DFT results

Cs$_{2}$LiYI$_{6}$ in Fm$\bar{3}$m, No. 225, [110] axis strained uniaxially by +2%; r2SCAN meta-GGA; E$_{strain}$: 0.994 meV atom⁻¹; uniaxial normal stress (compression negative): 0.379 GPa
RaMgPH in P3m1, No. 156, (0001) plane strained biaxially by +1%, remaining dimensions unchanged; r2SCAN meta-GGA; E$_{strain}$: 1.889 meV atom⁻¹; average of the two in-plane principal stresses (tension taken as positive): 1.282 GPa
Mg$_{4}$CuGa in I422, No. 97, +2.4% isotropic strain within the (110) plane; r2SCAN meta-GGA (remark: doubtful); E$_{strain}$: 7.173 meV atom⁻¹
beta′-MoO3 in P21/c, +6.75% shear strain between [010] and [001]; r2SCAN meta-GGA; E$_{strain}$: 5.656 meV atom⁻¹; shear stress: 1.785 GPa